DFT results

formula	space group	method	result
H2I2Th	#166	HSE06 hybrid DFT	calculated bandgap in the monolayer limit 3.08 eV
InSbS	C2/m	HSE06 hybrid DFT	calculated bandgap in the monolayer limit 2.51 eV
SiSe	C2	r2SCAN+rVV10	calculated bandgap in the monolayer limit 0.47 eV; calculated smallest direct gap of the isolated layer 0.60 eV
AcI2Br	Cmcm	HSE06 hybrid DFT	calculated bandgap in the monolayer limit 4.07 eV
GdI$_{3}$	R$\bar{3}$	HSE06 hybrid DFT	calculated bandgap in the monolayer limit 3.91 eV
LaHCl2	P63/mmc	HSE06 hybrid DFT	calculated bandgap in the monolayer limit 5.86 eV
Ir$_{2}$BaF$_{12}$	P$\bar{1}$	HSE06 hybrid DFT	calculated bandgap in the monolayer limit 2.04 eV
SrCa2Br6	C2/m	HSE06 hybrid DFT	calculated bandgap in the monolayer limit 6.38 eV